crystal, symmetry, theory, result
NiPdSn, "P21/m, monoclinic", r2SCAN, product of resistivity and electron mean free path along the least favourable axis 20.0 ×10⁻¹⁶ Ω m²
La2TaRh3As4, P-4m2, r2SCAN, product of resistivity and electron mean free path along the least favourable axis 104 ×10⁻¹⁶ Ω m²; degree of transport spin polarisation 1 %